{"compound": "Sc4As2PSe", "space_group": "P2/m, no. 10", "method": "r2SCAN", "cell volume V [Å³]": 160.7, "number of formula units Z": 1, "volume per atom [Å³]": 20.09}
{"compound": "RbMgH3", "space_group": "R-3m, no. 166", "method": "r2SCAN+SOC", "unit cell volume (hexagonal axes) [Å³]": 680.2, "number of atoms in the cell": 45}
{"compound": "BaIrAs2", "space_group": "Cmcm", "method": "r2SCAN", "volume of the unit cell (Z = 4) [Å³]": 367.4}
{"compound": "NiAs-type NiTe", "space_group": "P63/mmc", "method": "CHGNet 0.3.0 (machine-learned potential)", "cell volume V (Z = 2) [Å³]": 73.73, "volume per atom [Å³]": 18.43}
{"compound": "KTP-type CsTiO(AsO4)", "method": "HSE06", "volume of the unit cell [Å³]": 994.6, "number of atoms in the cell": 64, "volume per atom [Å³]": 15.54}
{"compound": "wurtzite-derived BeSiN2", "method": "r2SCAN", "cell volume V [Å³]": 133.3, "number of formula units Z": 4}
{"compound": "Ra2FeMoO6", "space_group": "P63mc, no. 186", "method": "r2SCAN", "unit cell volume (Z = 2) [Å³]": 286.8}
{"compound": "Mg3Al", "space_group": "Pm-3m", "method": "PBE", "cell volume [Å³]": 83.98, "number of atoms in the cell": 4}